| formula | space group | case | functional | remark | result |
|---|---|---|---|---|---|
| chalcopyrite ZnSnN2 | - | N_{i} | r2SCAN with HSE06 band edges | further charges may be stable | unpaired-spin count for q = +2 1; unpaired-spin count for q = +1 2 |
| Rh2O3(II)-type Ga2O3 | - | C_{O}, Wyckoff 8d, x = 0.15, y = 0.39, z = 0.4 | r2SCAN with HSE06 band edges | further charges may be stable | unpaired-spin count for q = +4 0.00; unpaired-spin count for q = 0 0.00; unpaired-spin count for q = -1 1; unpaired-spin count for q = -2 0.00 |
| CuAlTeSe | Cc, no. 9 | Cu_{Al} | r2SCAN with HSE06 band edges | further charges may be stable | unpaired-spin count for q = 0 2; unpaired-spin count for q = -1 1; unpaired-spin count for q = -2 0.00 |
| RuC4O4 | Ibam, no. 72 | Vac_{O}, on the 8j site with fractional coordinates 0.09, 0.4, 0 | r2SCAN+rVV10 with HSE06 band edges | - | unpaired-spin count for q = 0 0.00; unpaired-spin count for q = -1 1; unpaired-spin count for q = -2 0.00 |
| Be2GeSiP4 | I-4, no. 82 | Vac_{P} | r2SCAN with HSE06 band edges | - | unpaired-spin count for q = +1 0.00; unpaired-spin count for q = 0 1; unpaired-spin count for q = -1 0.00 |
| sanmartinite (ZnWO4) | - | Zn_{W} | r2SCAN with HSE06 band edges | - | unpaired-spin count for q = -3 1; unpaired-spin count for q = -4 0.00 |
| BaMgTe2 | Pnma, no. 62 | Vac_{Mg} | r2SCAN+rVV10 with HSE06 band edges | - | unpaired-spin count for q = 0 0.00; unpaired-spin count for q = -1 1; unpaired-spin count for q = -2 0.00 |
| β-V2O5 | P2_1/m, no. 11 | F_{O}, 2e site (0.68, 0.25, 0.0) | r2SCAN+rVV10 with HSE06 band edges | further charges may be stable | unpaired-spin count for q = +1 0.00; unpaired-spin count for q = 0 1 |